When lithium trifluoroberyllate in No. 14 is calculated with r²SCAN0, the conventional cell volume is 362.0 Å³ and the number of atoms in the cell is 40.
When SrPt2Al in R-3m is calculated with PBEsol, the unit cell volume (hexagonal axes, 12 atoms) is 257.6 Å³.
We ran r²SCAN+U on Fe4O3F5 in No. 63 and found that its volume of the conventional unit cell (48 atoms) is 540.5 Å³.
When HfTiGeSi3 in C2 is calculated with r2SCAN, the conventional cell volume is 185.7 Å³ and the number of formula units Z is 2.
When Gd3AlO6 in No. 36 is calculated with r2SCAN, the unit cell volume (Z = 4) is 544.8 Å³.
When NiPdSi in No. 129 is calculated with SevenNet-0 (machine-learned potential), the volume of the unit cell (Z = 2) is 77.85 Å³ and the volume per atom is 12.98 Å³.
We ran PBE on bismuth in No. 129 and found that its unit cell volume (2 atoms) is 70.34 Å³.
When Cd2PbZnSe4 in No. 121 is calculated with WC, the cell volume is 467.8 Å³, the number of atoms in the cell is 16 and the volume per atom is 29.24 Å³.
We ran LDA on IrRu3 in No. 221 and found that its unit cell volume (Z = 1) is 52.91 Å³.
We ran vdW-DF-C09 on La4BiSbO4 in No. 65 and found that its conventional cell volume (Z = 2) is 453.6 Å³ and its volume per atom is 22.68 Å³.
When Cs2Be2(SO4)3 in Cm is calculated with r2SCAN, the conventional cell volume is 622.4 Å³ and the number of atoms in the cell is 38.
We ran PET-OMat-S (machine-learned potential) on FeCoZnSi in No. 216 and found that its cell volume (Z = 4) is 193.0 Å³.
When Ca3Gd9Al13Si7O44N4 in No. 5 is calculated with r2SCAN, the unit cell volume (160 atoms) is 1739 Å³.
When AlCu in No. 59 is calculated with EAM (force field) (remark: doubtful: it relaxed to a cell whose proportions differ from the given one's by over 8%), the conventional cell volume (Z = 2) is 58.09 Å³.
When VNi in No. 51 is calculated with SevenNet-0 (machine-learned potential), the unit cell volume is 142.3 Å³ and the number of atoms in the cell is 12.
We ran HSE06 on Ag3PO4 in I-42m and found that its conventional cell volume (16 atoms) is 233.8 Å³.